Calculated properties

With r2SCAN0, we obtain for cubic perovskite BaZrO3 a volume of the unit cell of 73.28 Å³ and a number of formula units Z of 1.
With GGA-PBEsol, we obtain for V2Al5 [P4/mbm, tetragonal] a unit cell volume of 215.8 Å³ and a number of atoms in the cell of 14.
Calculations on LaCaCu2Ga2 [P-3m1, trigonal] with PET-OMAD-S (machine-learned potential) (remark: doubtful: it relaxed to a cell whose proportions differ from the given one's by over 8%) yield a conventional cell volume (6 atoms) of 121.8 Å³.
With GGA-PBEsol, we obtain for GeSiO4 [Cmmm, orthorhombic] a unit cell volume (12 atoms) of 103.5 Å³ and a volume per atom of 8.623 Å³.
With PET-OMat-S (machine-learned potential), we obtain for GeSi3 [Fmm2] a unit-cell volume (16 atoms) of 357.1 Å³.
Calculations on CdGeP2 [P-4m2, tetragonal] with vdW-DF-cx yield a volume of the conventional unit cell of 89.74 Å³, a number of formula units Z of 1 and a volume per atom of 22.43 Å³.
With vdW-DF3-opt1, we obtain for LiAgB2Te4 [I-4] a unit cell volume of 373.2 Å³ and a number of formula units Z of 2.
With MACE-MPA-0 (machine-learned potential), we obtain for FeZn2 [Cmcm, orthorhombic] a unit cell volume of 159.2 Å³ and a number of atoms in the cell of 12.
Calculations on Nb2Se3S [P3m1, trigonal] with LDA yield a cell volume of 121.3 Å³, a number of formula units Z of 1 and a volume per atom of 20.21 Å³.
With WC, we obtain for zinc-blende HgS a conventional cell volume of 208.0 Å³ and a number of atoms in the cell of 8.
With r²SCAN, we obtain for Tb6CrBiTe [P-6, hexagonal] a volume of the unit cell of 259.0 Å³ and a number of formula units Z of 1.
With r²SCAN, we obtain for Cs2YAuBi2 [Ibam, orthorhombic] a unit cell volume (24 atoms) of 1033 Å³.